Computed values

LDA gives In<sub>3</sub>Al<sub>2</sub>PAs<sub>4</sub> (R3m) a unit-cell volume (hexagonal axes) of 742.1 Å³ and a number of formula units Z of 3. PET-MAD-S 1.6 (machine-learned potential) gives Mg<sub>2</sub>SSe (Fmmm) a unit-cell volume of 1222 Å³ and a number of formula units Z of 16. rVV10 gives the tungsten selenide WSe<sub>2</sub> (Pnma) a unit-cell volume of 264.4 Å³ and a number of formula units Z of 4. rev-vdW-DF2 gives GaGe<sub>2</sub>SbTe<sub>5</sub> (P3m1) a unit-cell volume of 255.6 Å³ and a number of atoms in the cell of 9. EAM (force field) predicts that B2 AlCo (Pm-3m) has a unit-cell volume of 26.15 Å³, a number of atoms in the cell of 2 and a volume per atom of 13.08 Å³. PBEsol gives intermetallic Ag<sub>3</sub>ZnIn (P2<sub>1</sub>3) a unit-cell volume of 344.4 Å³, a number of formula units Z of 4 and a volume per atom of 17.22 Å³. HSE06+D3 predicts that CrB-type NbB (Cmcm) has a unit-cell volume (Z = 4) of 86.96 Å³ and a volume per atom of 10.87 Å³. MACE-MPA-0 (machine-learned potential) gives CoNi3Si8 (Cmmm) a unit-cell volume (24 atoms) of 318.5 Å³. PBEsol predicts that ZrSi<sub>3</sub>C<sub>2</sub>Ge<sub>2</sub> (P3m1) has a unit-cell volume of 135.5 Å³ and a number of formula units Z of 1. HSE06+D3 gives Ag<sub>2</sub>RhSiSe<sub>5</sub> (C2/m) a unit-cell volume of 1573 Å³ and a number of formula units Z of 8. PET-MAD-S 1.6 (machine-learned potential) predicts that the mercury bismuth fluoride HgBi<sub>2</sub>F<sub>8</sub> (C2/m) has a unit-cell volume of 337.5 Å³ and a number of formula units Z of 2. PBEsol gives the scandium indium nitride Sc<sub>6</sub>InN<sub>7</sub> (I4/mmm) a unit-cell volume of 318.1 Å³ and a number of atoms in the cell of 28. PBEsol predicts that the yttrium nickel manganese germanide Y<sub>2</sub>Ni<sub>3</sub>MnGe<sub>4</sub> (P-4m2) has a unit-cell volume of 157.1 Å³, a number of formula units Z of 1 and a volume per atom of 15.71 Å³. PBEsol gives the rubidium niobium telluride Rb<sub>3</sub>NbTe<sub>4</sub> (I-43m) a unit-cell volume (16 atoms) of 658.9 Å³. HSE06 predicts that In<sub>3</sub>GaSbAs<sub>3</sub> (Pm) has a unit-cell volume (8 atoms) of 239.7 Å³ and a volume per atom of 29.97 Å³. PET-OMat-S (machine-learned potential) predicts that intermetallic FeNiPt<sub>8</sub> (P2/m) has a unit-cell volume (10 atoms) of 149.0 Å³. r²SCAN+rVV10 predicts that Zn3PICl2 (Pm) has a unit-cell volume (7 atoms) of 177.9 Å³ and a volume per atom of 25.42 Å³. r²SCAN predicts that Rb<sub>3</sub>ClBr<sub>2</sub> (P-3m1) has a unit-cell volume of 238.0 Å³, a number of atoms in the cell of 6 and a volume per atom of 39.67 Å³. PBE predicts that Zr<sub>3</sub>Te<sub>2</sub>S (R32) has a unit-cell volume (hexagonal axes) of 397.5 Å³, a number of atoms in the cell of 18 and a volume per atom of 22.08 Å³. HSE06 gives the calcium silver telluride CaAg<sub>2</sub>Te<sub>2</sub> (P-3m1) a unit-cell volume (5 atoms) of 139.0 Å³. r²SCAN gives InGa3N2As2 (R3m) a unit-cell volume (hexagonal axes) of 428.7 Å³ and a number of atoms in the cell of 24. PBEsol gives the scandium indium nitride Sc<sub>4</sub>InN<sub>5</sub> (R-3m) a unit-cell volume (hexagonal axes) of 344.1 Å³ and a number of formula units Z of 3. optB88-vdW predicts that black P (Cmce) has a unit-cell volume of 159.7 Å³ and a number of atoms in the cell of 8. r²SCAN predicts that SnP2O6 (Cc) has a unit-cell volume of 612.7 Å³ and a number of formula units Z of 4. EAM (force field) gives 4H-Cu (P6<sub>3</sub>/mmc) a unit-cell volume of 47.18 Å³ and a number of atoms in the cell of 4. PET-MAD-S 1.6+D3(BJ) (machine-learned potential) predicts that SnGeS<sub>2</sub>Se<sub>2</sub> (P222) (remark: doubtful: it relaxed to a cell whose proportions differ from the given one's by over 8%) has a unit-cell volume of 355.2 Å³ and a number of atoms in the cell of 12. PBE gives VCl2 (Fm-3m) a unit-cell volume of 242.3 Å³ and a number of formula units Z of 4. SevenNet-l3i5+D3(BJ) (machine-learned potential) predicts that the lithium tantalum niobium oxide Li<sub>2</sub>TaNbO<sub>6</sub> (R-3) has a unit-cell volume (hexagonal axes, 30 atoms) of 323.4 Å³. r²SCAN gives CaMgSi2Al (I-4m2) (remark: doubtful: two programs disagree under PBEsol) a unit-cell volume (10 atoms) of 199.0 Å³. PBE+U predicts that RbCrSi<sub>3</sub>O<sub>8</sub> (P-1) has a unit-cell volume of 385.8 Å³, a number of atoms in the cell of 26 and a volume per atom of 14.84 Å³. r²SCAN gives K<sub>2</sub>HgSiSSe<sub>3</sub> (Cm) a unit-cell volume of 455.7 Å³ and a number of atoms in the cell of 16. r²SCAN gives intermetallic Nd<sub>11</sub>Ir<sub>4</sub>In<sub>9</sub> (Cmmm) a unit-cell volume of 1269 Å³, a number of formula units Z of 2 and a volume per atom of 26.44 Å³.